## silver aluminium sulfide (AgAlS<sub>2</sub>) (No. 115)
r²SCAN+rVV10 results
unit cell volume: 83.72 Å³
number of formula units Z: 1
volume per atom: 20.93 Å³

## Mg<sub>2</sub>SnCdSe<sub>4</sub> (No. 123)
MACE-MPA-0 (machine-learned potential) results
unit cell volume (Z = 1): 188.4 Å³

## ZrMnGe (No. 139)
SCAN results
remark: doubtful
unit cell volume: 197.0 Å³
number of formula units Z: 4

## β-hafnium molybdate
PET-OMAD-S (machine-learned potential) results
unit cell volume: 559.8 Å³
number of atoms in the cell: 44

## PbSc<sub>2</sub>S<sub>4</sub> (No. 166)
rVV10 results
unit cell volume (hexagonal axes): 487.2 Å³
number of atoms in the cell: 21
volume per atom: 23.20 Å³

## ZnSiAsP (No. 9)
r²SCAN results
unit cell volume: 321.8 Å³
number of atoms in the cell: 16
volume per atom: 20.11 Å³

## Hf<sub>2</sub>TaTe<sub>6</sub> (No. 12)
rVV10 results
unit cell volume: 554.3 Å³
number of atoms in the cell: 18

## Sr<sub>4</sub>AgIn (No. 11)
r²SCAN results
unit cell volume: 463.9 Å³
number of atoms in the cell: 12

## Cu<sub>20</sub>O<sub>8</sub>(AsO<sub>4</sub>)<sub>7</sub>(PO<sub>4</sub>) (No. 1)
r²SCAN+U results
unit cell volume (68 atoms): 781.3 Å³
volume per atom: 11.49 Å³

## YNiGa<sub>4</sub> (No. 63)
r²SCAN results
unit cell volume (24 atoms): 403.4 Å³

## Tl<sub>4</sub>Sr<sub>8</sub>PdUNb<sub>10</sub>O<sub>40</sub> (No. 83)
r²SCANh results
unit cell volume: 936.3 Å³
number of atoms in the cell: 64
volume per atom: 14.63 Å³

## Sc<sub>2</sub>AsPO<sub>8</sub> (No. 119)
GGA-PBE results
unit cell volume (24 atoms): 274.9 Å³
volume per atom: 11.45 Å³

## CuZnHgBSe<sub>4</sub> (No. 82)
PET-OMAD-S (machine-learned potential) results
unit cell volume: 327.6 Å³
number of atoms in the cell: 16

## VCo<sub>5</sub> (No. 65)
GGA-PBEsol results
remark: doubtful
unit cell volume: 125.9 Å³
number of formula units Z: 2

## VMoFe2As4 (Pm)
GGA-PBEsol results
unit cell volume: 115.8 Å³
number of formula units Z: 1
volume per atom: 14.48 Å³

## V<sub>2</sub>Rh<sub>5</sub>Si (No. 55)
r²SCAN results
unit cell volume (Z = 2): 213.3 Å³

## SrScIr<sub>2</sub>Ga<sub>2</sub> (No. 164)
HSEsol results
unit cell volume: 119.1 Å³
number of formula units Z: 1

## SiSSe (No. 25)
HSE06+D3(BJ) results
unit cell volume (Z = 1): 65.27 Å³

## Hf<sub>3</sub>Zr<sub>3</sub>PdSb<sub>2</sub> (No. 189)
GGA-PBEsol results
unit cell volume: 188.7 Å³
number of atoms in the cell: 9

## Ru3O4 (C2/m)
r²SCAN results
unit cell volume: 336.0 Å³
number of atoms in the cell: 28

## MoPd (No. 221)
r²SCAN results
unit cell volume (2 atoms): 31.03 Å³
volume per atom: 15.51 Å³

## Zr<sub>3</sub>IrNi<sub>3</sub>Si<sub>5</sub> (No. 160)
MACE-MPA-0 (machine-learned potential) results
unit cell volume (hexagonal axes): 591.4 Å³
number of formula units Z: 3

## BaAc<sub>2</sub>S<sub>4</sub> (No. 122)
r²SCAN results
unit cell volume (28 atoms): 770.0 Å³

## Zn<sub>2</sub>SnGeO<sub>6</sub> (No. 146)
GGA-PBE results
unit cell volume (hexagonal axes, 30 atoms): 325.3 Å³

## HfSnN2 (R3m)
optB86b-vdW results
unit cell volume (hexagonal axes): 178.8 Å³
number of atoms in the cell: 12
volume per atom: 14.90 Å³

## orthorhombic lead(II) bromide
SCAN results
unit cell volume: 372.7 Å³
number of atoms in the cell: 12

## NiAs-type zirconium monotelluride
GGA-PBEsol results
unit cell volume (Z = 2): 92.76 Å³

## ordered Ga<sub>0.25</sub>Al<sub>0.75</sub>As (No. 215)
SevenNet-0 (machine-learned potential) results
unit cell volume: 188.6 Å³
number of atoms in the cell: 8

## RhPdIn2 (Pm-3m)
MACE-MPA-0 (machine-learned potential) results
unit cell volume: 278.0 Å³
number of atoms in the cell: 16

## Cu3PSb (Pmm2)
PET-MAD-S 1.6 (machine-learned potential) results
remark: doubtful: it relaxed to a cell whose proportions differ from the given one's by over 8%
unit cell volume (5 atoms): 86.06 Å³

## Rb<sub>2</sub>KPdCl<sub>5</sub>F (No. 8)
GGA-PBEsol results
unit cell volume (Z = 2): 532.5 Å³
volume per atom: 26.63 Å³

## L21 Pd<sub>2</sub>TiIn
GGA-PBE results
unit cell volume: 269.1 Å³
number of atoms in the cell: 16
volume per atom: 16.82 Å³